Calculated properties

When AuF8LiMg2 (P1) is calculated with DFT (r2SCAN), the net moment per formula unit is 0.00 μB.